Computed values

| crystal | space group | functional | result |
|---|---|---|---|
| YGaSn | I41md | r2SCAN | λ at the reflectance dip 480 nm; reflectance at the dip minimum 45 % |
| CuPdYGe2 | I-4m2, #119 | r2SCAN | single-crystal elastic constant C11 179 GPa; single-crystal elastic constant C12 64.0 GPa; single-crystal elastic constant C13 99.4 GPa; single-crystal elastic constant C33 186 GPa; single-crystal elastic constant C44 56.0 GPa; single-crystal elastic constant C66 42.6 GPa |